Ca4IrPd (C2/c) by DFT (r2SCAN) -> Ca 3d partial density of states at the Fermi level per eV per Ca atom 0.29, Ir 5d partial density of states at the Fermi level per eV per Ir atom 0.18, Pd 4d partial density of states at the Fermi level per eV per Pd atom 0.060
Er2Fe17C3 (R-3m) by DFT (r2SCAN) -> Er 5d partial density of states at the Fermi level per eV per Er atom 0.49, Fe 3d partial density of states at the Fermi level per eV per Fe atom 0.41, C 2p partial density of states at the Fermi level per eV per C atom 0.61
La$_{2}$NiRu$_{2}$ (Immm) by DFT (r2SCAN) -> La 5d partial density of states at the Fermi level per eV per La atom 0.51, La 4f partial density of states at the Fermi level per eV per La atom 0.054, Ni 3d partial density of states at the Fermi level per eV per Ni atom 0.69, Ru 4d partial density of states at the Fermi level per eV per Ru atom 0.62
UPtAl (P-62m) by DFT (r2SCAN) -> U 6d partial density of states at the Fermi level per eV per U atom 0.36, U 5f partial density of states at the Fermi level per eV per U atom 1.02, Pt 5d partial density of states at the Fermi level per eV per Pt atom 0.10, Al 3p partial density of states at the Fermi level per eV per Al atom 0.14